Simulation summary

1. GeP4SiZn2 (space group I-4, tetragonal): r²SCAN, Reuss's bound at 300 K Reuss bulk modulus at 300 K by r2SCAN 86.3 GPa